{"formula": "Rb4KNp3O12", "sg": "I4/mmm", "xc": "r2SCAN+U", "magnitude of e²qQ/h at the K site [MHz]": 0.221, "highest NQR transition frequency for K [MHz]": 0.111}
{"formula": "La4Co2Rh", "sg": "I-42d, #122", "xc": "DFT (r2SCAN)", "magnitude of e²qQ/h at the Co site [MHz]": 72.3, "highest NQR transition frequency for Co [MHz]": 15.4, "electric field gradient (EFG) Vzz at rhodium nuclei [×10²¹ V/m²]": -10.4, "EFG asymmetry parameter η at the Rh site": 0.00}